r²SCAN gives Pt9InAl2 (P4/mmm) a shear modulus of 82.8 GPa, a Young's modulus of elasticity of 222 GPa, a Poisson's ratio σ of 0.34, a ρ of 17.5 g/cm3, a modulus of hydrostatic compression of 236 GPa and a universal anisotropy index (5G_V/G_R + K_V/K_R − 6) of 0.32.